Computed values

PBEsol+DMFT gives MoCl6 (R-3, no. 148) (at 8 GPa) a largest lasting magnetic moment of any d shell in the paramagnetic regime of 0.000 μB and a highest instantaneous on-site magnetic moment of the d electrons of 1.708 μB.
PBEsol+DMFT gives NdNiAl2 (Cmcm, no. 63) (uniaxially strained by -1% along [001]) a largest lasting magnetic moment of any d shell in the paramagnetic regime of 0.032 μB, a highest instantaneous on-site magnetic moment of the d electrons of 0.979 μB and a quasiparticle mass renormalisation of 1.041.
PBEsol+DMFT gives MnTaSe3 (P21/m, no. 11) (at 4 GPa) a largest lasting magnetic moment of any d shell in the paramagnetic regime of 3.594 μB and a highest instantaneous on-site magnetic moment of the d electrons of 3.760 μB.
PBEsol+DMFT predicts that a (111) slab of body-centered cubic vanadium (3.4 Å thick film) has a largest lasting magnetic moment of any d shell in the paramagnetic regime of 0.346 μB, a highest instantaneous on-site magnetic moment of the d electrons of 1.955 μB and a quasiparticle mass renormalisation of 1.317.
PBEsol+DMFT gives NbCu3 (Pm-3m, no. 221) a largest lasting magnetic moment of any d shell in the paramagnetic regime of 0.942 μB, a highest instantaneous on-site magnetic moment of the d electrons of 2.011 μB and a quasiparticle mass renormalisation of 1.439.
PBEsol+DMFT gives Ti2NbMoSe8 (Cm, no. 8) (+1.5% equibiaxial strain in (100)) a largest lasting magnetic moment of any d shell in the paramagnetic regime of 0.451 μB, a highest instantaneous on-site magnetic moment of the d electrons of 1.851 μB and a quasiparticle mass renormalisation of 1.263.
PBEsol+DMFT gives a (001) slab of Ti4MnSe8 (F-43m, no. 216) (15.5 Å thick film) a largest lasting magnetic moment of any d shell in the paramagnetic regime of 4.344 μB and a highest instantaneous on-site magnetic moment of the d electrons of 4.404 μB.
PBEsol+DMFT predicts that Fe2Ga2S5 (P-3m1, no. 164) (uniaxially strained by -1.2% along [11-20]) (remark: not the ground state) has a largest lasting magnetic moment of any d shell in the paramagnetic regime of 3.763 μB and a highest instantaneous on-site magnetic moment of the d electrons of 3.800 μB.
PBEsol+DMFT predicts that a slab cut parallel to the (001) plane of FeCo6Ni2 (approximately 10 Å thick, indexed in the ordered unit cell, with Pt on the outermost Co sites) has a largest lasting magnetic moment of any d shell in the paramagnetic regime of 2.340 μB and a highest instantaneous on-site magnetic moment of the d electrons of 2.667 μB.
PBEsol+DMFT predicts that TaCrIr6 (P4/mmm, no. 123) has a largest lasting magnetic moment of any d shell in the paramagnetic regime of 1.459 μB, a highest instantaneous on-site magnetic moment of the d electrons of 2.478 μB and a quasiparticle mass renormalisation of 1.904.
PBEsol+DMFT predicts that CoPt3Cu8Al2 (Pm, no. 6) has a largest lasting magnetic moment of any d shell in the paramagnetic regime of 1.324 μB, a highest instantaneous on-site magnetic moment of the d electrons of 1.745 μB and a quasiparticle mass renormalisation of 2.282.
PBEsol+DMFT gives Zr2V2CN3 (Cmmm, no. 65) a largest lasting magnetic moment of any d shell in the paramagnetic regime of 0.546 μB, a highest instantaneous on-site magnetic moment of the d electrons of 1.846 μB and a quasiparticle mass renormalisation of 1.646.